{"compound": "TaCo7P2", "space_group": "I4/mmm", "method": "r2SCAN meta-GGA", "volume of the conventional unit cell [Å³]": 228.0, "number of formula units Z": 2, "volume per atom [Å³]": 11.40}